DFT results

The (010) surface of Cu3Ga2IrO6 (space group C2/m) (on: cation) was studied in r²SCAN, where its adsorption energy of CO on a metal or metalloid ion equals -0.41 eV, its adsorption energy of H2O on a metal or metalloid ion equals -1.04 eV and its adsorption energy of CO on a metal or metalloid ion less that of H2O equals 0.64 eV.
Within r2SCAN+U, the (111) In3VO6 surface (space group #206) (on: cation) is found to have an adsorption energy of CO on a metal or metalloid ion of -0.53 eV.